DFT results

* MoTe2 (P-6m2): r2SCAN and r2SCAN+rVV10 (remark: signs depend on the cell's orientation) ionic contribution to the clamped EO tensor element r22 0.08 pm/V
* NSe2 (P1): r2SCAN and r2SCAN+rVV10 (remark: signs depend on the cell's orientation) ionic contribution to the clamped EO tensor element r12 -0.64 pm/V, ionic contribution to the clamped EO tensor element r22 2.34 pm/V, ionic contribution to the clamped EO tensor element r61 0.48 pm/V, ionic contribution to the clamped EO tensor element r32 1.23 pm/V, ionic contribution to the clamped EO tensor element r52 -0.16 pm/V, ionic contribution to the clamped EO tensor element r63 -1.32 pm/V